MoTiN$_{2}$ (#164) was studied in PBEsol, where its density of states within about 0.2 eV of the Fermi level equals 0.269 states/eV per atom and its mean Fermi velocity equals 3.681 10⁵ m/s. B2 RuAl (Pm-3m) (-1.5% biaxial strain in the (111) plane) was studied in PBEsol, where its density of states within about 0.2 eV of the Fermi level equals 0.756 states/eV per atom, its mean Fermi velocity equals 5.782 10⁵ m/s, its Drude plasma energy (mean over directions) equals 8.055 eV, its Drude plasma energy (in the basal plane) equals 8.111 eV, its Drude plasma energy (along c) equals 7.942 eV and its resistivity times mean free path, ρλ (mean over directions) equals 5.411 10⁻¹⁶ Ω m². Within PBEsol, TaHfSi (#46) is found to have a density of states within about 0.2 eV of the Fermi level of 0.528 states/eV per atom, a shear modulus (Hill average) of 123.6 GPa, a Young's modulus (Hill average) of 303.0 GPa, a Drude plasma energy (mean over directions) of 3.993 eV, a resistivity times mean free path, ρλ (mean over directions) of 13.78 10⁻¹⁶ Ω m² and a Poisson's ratio (Hill average) of 0.226. NiCaF$_{3}$ (#221) was studied in PBE, where its density of states within about 0.2 eV of the Fermi level equals 0.434 states/eV per atom, its spin polarisation near the Fermi level equals -80.43 % and its largest spin moment on one atom equals 1.176 μB. AlB2-type tantalum diboride (#191) was studied in PBE, where its density of states within about 0.2 eV of the Fermi level equals 0.355 states/eV per atom and its mean Fermi velocity equals 8.445 10⁵ m/s. Within PBEsol, CdSi$_{2}$ (#164) is found to have a density of states within about 0.2 eV of the Fermi level of 0.251 states/eV per atom, a mean Fermi velocity of 10.63 10⁵ m/s, a Drude plasma energy (mean over directions) of 6.701 eV, a Drude plasma energy (in the basal plane) of 6.667 eV, a Drude plasma energy (along c) of 6.769 eV and a resistivity times mean free path, ρλ (mean over directions) of 13.45 10⁻¹⁶ Ω m². B2 YMg (Pm-3m) was studied in LDA, where its density of states within about 0.2 eV of the Fermi level equals 1.223 states/eV per atom and its mean Fermi velocity equals 2.899 10⁵ m/s. Ti2HfC2N (I4mm) (on the lattice of Ti2VC2N) was studied in r2SCAN, where its density of states within about 0.2 eV of the Fermi level equals 0.224 states/eV per atom, its Drude plasma energy (mean over directions) equals 5.527 eV, its Drude plasma energy (in the basal plane) equals 5.431 eV, its Drude plasma energy (along c) equals 5.713 eV, its resistivity times mean free path, ρλ (mean over directions) equals 11.62 10⁻¹⁶ Ω m² and its resistivity times mean free path, ρλ (in the basal plane) equals 11.88 10⁻¹⁶ Ω m². Within PBEsol, SnSi$_{7}$ (#156) is found to have a density of states within about 0.2 eV of the Fermi level of 0.108 states/eV per atom, a shear modulus (Hill average) of 45.86 GPa, a Young's modulus (Hill average) of 116.1 GPa, an elastic constant C11 of 143.8 GPa, an elastic constant C12 of 63.06 GPa and an elastic constant C13 of 35.19 GPa. PdF$_{3}$ (palladium(II,IV) fluoride) (#167) was studied in PBE, where its density of states within about 0.2 eV of the Fermi level equals 0.684 states/eV per atom. Within RPBE, purple plague (AuAl2) (Fm-3m) (at 10 GPa) is found to have a density of states within about 0.2 eV of the Fermi level of 0.293 states/eV per atom, a mean Fermi velocity of 10.94 10⁵ m/s, a Drude plasma energy (mean over directions) of 7.766 eV and a resistivity times mean free path, ρλ (mean over directions) of 9.751 10⁻¹⁶ Ω m². Within PBEsol, NbTaN$_{2}$ (#25) is found to have a density of states within about 0.2 eV of the Fermi level of 0.066 states/eV per atom, a shear modulus (Hill average) of 243.2 GPa, a Young's modulus (Hill average) of 592.4 GPa, a Poisson's ratio (Hill average) of 0.218, a longitudinal speed of sound in a polycrystal of 7.569 km/s and a transverse speed of sound in a polycrystal of 4.545 km/s.